First-principles data

Calculations on CoIrZrMg in P-43m with PBEsol yield a total spin moment of 0.39 μB/formula unit.
With r2SCAN, we obtain for TiAc2O5 in P21/c a magnetic moment of 0.00 μB/formula unit.
With r2SCAN, we obtain for VLaO4 in Pbcn a net moment of 0.00 μB per formula unit.
With PBEsol, we obtain for MoRb3Se4 in I-43m (remark: another spin order may be lower) a total spin moment of 0.87 μB/formula unit.